DFT results

We ran hybrid DFT (HSE06) on the (001) surface of CsAuTeSe2 (space group C2/c) (14.5 Å film) and found that its mean distance to the nearest neighbour is 2.687 Å, its distance between the film's outermost nuclei is 14.40 Å and its shortest distance between two atoms is 2.412 Å. When In2BiS4 (space group Imma) (+4.5% uniaxial strain along [010], other dimensions held) is calculated with DFT (r2SCAN), the mean distance to the nearest neighbour is 2.692 Å, the shortest distance from S to its first shell of neighbours is 2.633 Å and the longest distance from S to its first shell of neighbours is 2.862 Å. When Au<sub>8</sub>Li (space group I4/mmm, #139) (in the Pt<sub>8</sub>Li lattice) is calculated with DFT (r2SCAN), the mean distance to the nearest neighbour is 2.696 Å and the mean distance from the Au site to its 12 nearest neighbours is 2.763 Å. We ran DFT-PBEsol on ZnS (space group Cmc2<sub>1</sub>, #36) (in the MnS lattice) and found that its mean distance to the nearest neighbour is 2.316 Å and its mean distance from the Zn site to its 4 nearest neighbours is 2.326 Å. When HfAg (space group P4/nmm) (+1.5% shear strain between [100] and [001]) is calculated with DFT (r2SCAN), the mean distance to the nearest neighbour is 2.860 Å, the shortest distance from Ag to its first shell of neighbours is 2.836 Å and the longest distance from Ag to its first shell of neighbours is 3.465 Å. When SrCu<sub>4</sub>Sb<sub>2</sub> (space group R-3m, #166) (in the SrCu<sub>4</sub>As<sub>2</sub> lattice) is calculated with DFT (r2SCAN), the mean distance to the nearest neighbour is 2.583 Å and the mean distance from the Sb site to its 10 nearest neighbours is 2.770 Å. When SrIn<sub>2</sub>As<sub>2</sub> (space group R-3m, #166) (in the SrAl<sub>2</sub>As<sub>2</sub> lattice) is calculated with DFT (r2SCAN), the mean distance to the nearest neighbour is 2.688 Å and the mean distance from the In site to its 4 nearest neighbours is 2.624 Å. When C<sub>7</sub>H<sub>5</sub>P (space group Pc, #7) (in the C<sub>7</sub>H<sub>5</sub>As lattice) is calculated with HSE06+D3, the mean distance to the nearest neighbour is 1.164 Å and the mean distance from the P site to its 2 nearest neighbours is 1.719 Å. When Sn2Si3Ge5 (space group R3m) (+2.25% shear strain between [0001] and [1-100]) is calculated with DFT (r2SCAN), the mean distance to the nearest neighbour is 2.442 Å, the shortest distance from Ge to its first shell of neighbours is 2.386 Å and the longest distance from Ge to its first shell of neighbours is 2.650 Å. We ran DFT (r2SCAN) on the (0 1 0) surface plane of Rb<sub>2</sub>ZnGe (space group Cmcm, #63) (11.8 Å thick film) and found that its mean distance to the nearest neighbour is 2.934 Å, its distance between the film's outermost nuclei is 11.82 Å and its shortest distance between two atoms is 2.368 Å. We ran DFT (r2SCAN) on Rb4BeAs2 (space group R-3m) (on the lattice of Cs4BeAs2) and found that its mean distance to the nearest neighbour is 2.986 Å and its mean distance from the Rb site to its first shell of neighbours is 4.150 Å. When a (110) thin film of MgSc<sub>3</sub>In<sub>2</sub> (t ≈ 8 Å, outermost In atoms replaced with Ga) is calculated with DFT-PBEsol, the mean distance to the nearest neighbour is 2.953 Å, the height between the outermost atoms is 5.170 Å and the distance from a replaced site to the nearest atom of the rest of the film is 2.927 Å. When Ta<sub>8</sub>Ge (space group I4/mmm, #139) (in the Ta<sub>8</sub>In lattice) is calculated with DFT (r2SCAN), the mean distance to the nearest neighbour is 2.865 Å and the mean distance from the Ge site to its 14 nearest neighbours is 3.055 Å. We ran DFT (r2SCAN) on TiWIrCu (space group Pm) (on the lattice of TiWNiCu) and found that its mean distance to the nearest neighbour is 2.558 Å and its mean distance from the Ir site to its first shell of neighbours is 2.706 Å. When the (1 0 0) surface plane of Ag<sub>2</sub>CuPS<sub>4</sub> (space group I-4, #82) (8.3 Å thick film) is calculated with DFT (r2SCAN), the mean distance to the nearest neighbour is 2.167 Å, the distance between the film's outermost nuclei is 8.666 Å and the shortest distance between two atoms is 1.999 Å. When MnGeN<sub>2</sub> (space group P6<sub>3</sub>/mmc, #194) (in the CoGeN<sub>2</sub> lattice) is calculated with DFT-PBEsol, the mean distance to the nearest neighbour is 1.879 Å and the mean distance from the Mn site to its 6 nearest neighbours is 1.923 Å. We ran DFT (r2SCAN) on the (1 0 0) surface plane of Ca<sub>2</sub>Pd<sub>2</sub>Ga (space group C2/c, #15) (9.5 Å thick film) and found that its mean distance to the nearest neighbour is 2.680 Å, its distance between the film's outermost nuclei is 7.923 Å and its shortest distance between two atoms is 2.488 Å. We ran DFT (r2SCAN) on the (11-20) surface plane of Y<sub>3</sub>C (space group R-3m, #166) (8.9 Å thick film) and found that its mean distance to the nearest neighbour is 2.610 Å, its distance between the film's outermost nuclei is 7.227 Å and its shortest distance between two atoms is 2.278 Å. We ran DFT (r2SCAN) on Ni6IrPt (space group P4/mmm) (on the lattice of Rh6IrPt) and found that its mean distance to the nearest neighbour is 2.679 Å and its mean distance from the Ni site to its 12 nearest neighbours is 2.707 Å. We ran DFT (r2SCAN) on Zr<sub>4</sub>CN<sub>3</sub> (space group R-3m, #166) ([0001], [1-100] shear strain component = +1.5%) and found that its mean distance to the nearest neighbour is 2.292 Å, its shortest distance from C to its first shell of neighbours is 2.299 Å and its longest distance from C to its first shell of neighbours is 2.314 Å. When a (10-10) film of TiTaAl (about 8 Å thick, with Cd for the outermost Al) is calculated with DFT-PBEsol, the mean distance to the nearest neighbour is 2.626 Å, the height between the outermost atoms is 6.984 Å and the distance from a replaced site to the nearest atom of the rest of the film is 2.725 Å. When the (0 1 0) surface plane of CaAs<sub>2</sub> (space group P2<sub>1</sub>/m, #11) (5.7 Å thick film) is calculated with DFT (r2SCAN), the mean distance to the nearest neighbour is 2.569 Å, the distance between the film's outermost nuclei is 4.196 Å and the shortest distance between two atoms is 2.304 Å. When ordered Cd<sub>0.2</sub>Hg<sub>0.8</sub>Se<sub>0.2</sub>Te<sub>0.8</sub> (space group Imm2, #44) (-3% equibiaxial strain in (001), other strain components zero) is calculated with DFT (r2SCAN), the mean distance to the nearest neighbour is 2.712 Å, the shortest distance from Cd to its first shell of neighbours is 2.632 Å and the longest distance from Cd to its first shell of neighbours is 2.796 Å. We ran DFT (r2SCAN) on PtGe (space group P3m1, #156) (in the SnGe lattice) and found that its mean distance to the nearest neighbour is 2.515 Å and its mean distance from the Pt site to its 4 nearest neighbours is 2.648 Å.